Simulation summary

We ran r²SCAN on Sn4 Y1 (Imma) and found that its width of the hyperbolic region is 0.00 eV and its average interband ε₂ between 800 and 2500 nm is 82.

When B1 Cu2 Ga1 S4 (I-4) is calculated with HSE06, the high-frequency dielectric constant ε_∞ is 6.51, the lowest Γ-point optical vibrational wavenumber is 84 1/cm and the maximum zone-center phonon frequency with LO-TO splitting is 660 1/cm.

When C15H16INO (P-1) is calculated with r2SCAN+rVV10, the valence-band separation E_v1 − E_v2 is 0.01 eV.

When Ge1 Hf1 O4 (I41/a) is calculated with a calculation of effective masses (r2SCAN on HSE06's structure, without spin-orbit coupling), the absolute CBM offset between spin channels is 0.00 eV, the energy of the next band above the CBM at the same k-point, relative to the CBM is 0.77 eV, the minimum splitting between the top two valence bands near the VBM is 0.00 eV, the smallest principal effective mass of holes is 2.28 m0, the maximum eigenvalue of the hole effective-mass tensor is 29.45 m0 and the depth of the highest opposite-spin valence state below the valence band maximum is 0.00 eV.

We ran r²SCAN on ordered MgSe0.5S0.5 (P3m1) and found that its elastic shear modulus is 19.0 GPa, its tensile modulus is 51.1 GPa, its Poisson ratio is 0.34, its D_calc is 2.71 g/cm3, its bulk modulus (K) is 54.1 GPa and its universal anisotropic index is 0.05.

When hole carriers in Cd2 Hg1 S3 (Cmc21) is calculated with r2SCAN with spin–orbit coupling (remark: The undoped crystal's own electrons and holes change the coefficient by 10 μV/K or more up to 10¹⁸ per cm³ at 900 K, and the second set's often at heavier doping and lower temperature too. Those values hang on the gap, and on giving electrons and holes the same relaxation time. r2SCAN usually makes a gap too narrow. HSE06 gives these bands a gap of 1.60 eV), the Seebeck coefficient S at T = 900 K and doping concentration 1e+18 cm⁻³ is 680 μV/K, the Seebeck coefficient S at T = 900 K and doping concentration 1e+19 cm⁻³ is 528 μV/K, the Seebeck coefficient S at T = 900 K and doping concentration 1e+20 cm⁻³ is 332 μV/K and the Seebeck coefficient S at T = 900 K and doping concentration 1e+21 cm⁻³ is 151 μV/K.

We ran r²SCAN on Fe1 La6 S14 Sn2 (P3) and found that its second-order elastic constant C11 is 88.3 GPa, its second-order elastic constant C12 is 48.3 GPa, its second-order elastic constant C13 is 47.8 GPa, its second-order elastic constant C33 is 68.5 GPa, its second-order elastic constant C44 is 34.5 GPa and its second-order elastic constant C14 is 2.1 GPa.

We ran r²SCAN on In2 La2 Mg1 (P4/mbm) and found that its elastic shear modulus is 26.7 GPa, its tensile modulus is 67.4 GPa, its Poisson ratio is 0.26, its D_calc is 5.72 g/cm3, its bulk modulus (K) is 46.6 GPa and its universal anisotropic index is 0.68.

We ran r2SCAN+rVV10 on As1 Ge3 P2 (C2/m) (T/K = 300) and found that its lattice thermal conductivity κ_L is 20 W/(m·K), its isotope-pure lattice thermal conductivity (LTC) is 22 W/(m·K), its polycrystalline lattice thermal conductivity (100 nm grain size) is 8.7 W/(m·K), its lattice contribution to the thermal diffusivity is 12 mm²/s, its isochoric heat capacity Cv is 1.67 MJ/(m³ K) and its heat-capacity-weighted anharmonic phonon linewidth as a percentage of frequency is 0.34.

We ran r2SCAN+U on Mn2 O9 Sr3 Ta1 (P-3m1) (remark: without LO-TO splitting) and found that its highest-frequency Γ mode without LO–TO splitting is 865 1/cm.

When C_S in 2H-WS2 is calculated with r²SCAN, the (0/1-) thermodynamic transition level above the valence band edge is 0.34 eV and the (1-/2-) thermodynamic transition level above the valence band edge is 1.13 eV.

When the (001) surface of V2MoO6 (P42/mnm) (8.2 Å film) is calculated with HSEsol, the workfunction is 4.30 eV.

When Al1 Na1 Se2 (I-42d) (uniaxially strained by -1.6% along [110]) is calculated with DD-PBE0, the calculated lowest direct band-gap energy E_dir is 4.282 eV.

We ran r²SCAN on B2 Ge1 Mn2 Rh5 (P4/mbm) and found that its size of the Ge NMR quadrupolar coupling C_Q is 44.1 MHz, its position of the highest-frequency peak in the germanium NQR spectrum is 7.35 MHz, its principal EFG component V_zz at the B site is 0.22 ×10²¹ V/m², its EFG asymmetry (B) is 0.52, its size of the B NMR quadrupolar coupling C_Q is 0.215 MHz and its position of the highest-frequency peak in the boron NQR spectrum is 0.112 MHz.

We ran r²SCAN on Ta4ZnSi (P4/mcc) and found that its intraband plasma frequency is 3.49 eV, its root-mean-square Fermi velocity is 3.71 ×10⁵ m/s, its product of electrical resistivity ρ and carrier mean free path λ is 15.6 ×10⁻¹⁶ Ω m², its min. plasma freq. is 3.07 eV, its ω_p,max is 4.19 eV and its resistivity × MFP along the best axis is 11.1 ×10⁻¹⁶ Ω m².

We ran r2SCAN+rVV10 on Br1 Cl4 Pb2 Tl1 (C2/m) and found that its m_e* along b is 0.41 m0, its m_e* (15° from [10−1]) is 0.48 m0 and its m_e* (18° from [101]) is 0.79 m0.

When Ag1 Al1 S1 Se1 (Cc) is calculated with r2SCAN+rVV10, the elastic shear modulus is 18 GPa and the tensile modulus is 48 GPa.

We ran r²SCAN on Mn3Co4Si (I4/mmm) and found that its bulk modulus K is 220 GPa.

When Ba1 I1 In1 O6 (P312) is calculated with r²SCAN, the average electron effective mass is 0.55 m0.

When Ba8Sb5Cl (I-4) is calculated with r2SCAN with spin–orbit coupling, the SOC-induced valence-band spin splitting is 0.00 meV and the spin splitting of the conduction band is 0.00 meV.

We ran r²SCAN on Cr4 Ni1 Se8 Zn1 (F-43m) and found that its magnetization M is 0.71 μ_B/atom.

When Cs2NaMoCl6 double perovskite (Fm-3m) is calculated with HSE06, the largest unsigned sphere-projected magnetic moment among molybdenum sites is 2.11 Bohr magnetons.

We ran r²SCAN on Co2 Mg1 Y2 (C2/c) (remark: metallic, and in good metals electrons carry most of the heat) and found that its Pugh's ratio B/G is 1.93, its P-wave velocity V_P is 4.34 km s⁻¹, its transverse elastic wave velocity v_t is 2.40 km s⁻¹, its v_m is 2.68 km s⁻¹, its characteristic Debye temperature Θ is 291 K and its glass limit of κ_lat is 0.68 W/(m·K).

We ran r²SCAN on Ca2MnIr4Ge3 (P-4m2) and found that its second-order elastic constant C11 is 211 GPa, its second-order elastic constant C12 is 96.8 GPa, its second-order elastic constant C13 is 121 GPa, its second-order elastic constant C33 is 209 GPa, its second-order elastic constant C44 is 46.8 GPa and its second-order elastic constant C66 is 66.5 GPa.

When orthorhombic antiperovskite Sr3SiO(010)/tetragonal HfO2(001) is calculated with r2SCAN+rVV10 with HSE06 band edges, the valence band offset of Sr3SiO with respect to HfO2 is 5.54 eV and the conduction band offset of Sr3SiO with respect to HfO2 is -0.08 eV.

We ran r2SCANh on Zn16SbP7N24 (Pm) and found that its magnetization M is 0.00 μ_B/atom.

We ran r2SCAN with HSE06 band edges on Vac_O in Ba3 O7 Zr2 (I4/mmm) (2b position, fractional coordinates 0, 0, 0.5) (remark: further charges may be stable) and found that its zero-phonon line (ZPL) for hole capture at q = +1 is 3.47 eV, its Franck–Condon shift for hole capture at charge +1 is 0.91 eV, its average phonon energy ⟨ħω⟩ for hole trapping at a defect of charge +1 is 54 meV, its Huang–Rhys factor (lower bound) for hole capture in the +1 charge state is 17.0, its classical barrier height E_b for nonradiative h⁺ capture at q = +1 is 1.80 eV and its free-to-bound emission peak (radiative hole capture, initial q = +1) is 2.56 eV.

We ran r²SCAN on As4 Ni3 Pd1 Ti3 (Pm) and found that its occupation n_3d per Ti atom is 3.0, its titanium 3d band centre (filled states only, Fermi level at zero) is -2.35 eV, its occupation n_3d per Ni atom is 8.9, its nickel 3d band centre (filled states only, Fermi level at zero) is -2.37 eV, its occupation n_4d per Pd atom is 9.1 and its palladium 4d band centre (filled states only, Fermi level at zero) is -4.17 eV.

We ran HSE06 on rock-salt MnN and found that its calculated energy band gap is 0.00 eV.

When Cd1 P1 Sb1 Sn1 (I212121) is calculated with r2SCAN with spin–orbit coupling (remark: The undoped crystal's own electrons and holes change the coefficient by 10 μV/K or more up to 10¹⁸ per cm³ at 300 K, up to 10¹⁹ at 600 K and up to 10²⁰ at 900 K, and the second set's often at heavier doping and lower temperature too. Those values, of which some even have their sign reversed, hang on the gap, and on giving electrons and holes the same relaxation time. r2SCAN usually makes a gap too narrow. HSE06 gives these bands a gap of 0.28 eV), the intrinsic electrical conductivity divided by the relaxation time at 300 K is 0.27 ×10¹⁸ per Ω m s, the intrinsic electrical conductivity divided by the relaxation time at 600 K is 0.85 ×10¹⁸ per Ω m s and the intrinsic electrical conductivity divided by the relaxation time at 900 K is 1.8 ×10¹⁸ per Ω m s.

We ran r²SCAN on Cr1 N2 Zr1 (Pnma) and found that its magnetization M is 0.00 μ_B/atom.

When Pa3 Rh3 Sb4 (I-43d) is calculated with r²SCAN, the enthalpy of formation is -0.94 eV atom⁻¹.